Computed values

PET-MAD-S 1.6 (machine-learned potential) run on AgCu3InBi (P-6m2) finished: unit cell volume = 108.1 Å³, number of atoms in the cell = 6